Calculated properties

Formula; Space group; Functional; Result
AlGa3O4F4; P-6m2; PBEsol; cell volume (12 atoms) 136.7 Å³
K2LaRuO6; Fm-3m; PBEsol; unit cell volume (40 atoms) 603.4 Å³
SrGa2; P6/mmm; PET-OMat-S (machine-learned potential); "unit-cell volume 79.09 Å³; number of atoms in the cell 3"
LaCuO3; R-3c; r²SCAN+U; "unit cell volume (hexagonal axes) 345.9 Å³; number of formula units Z 6"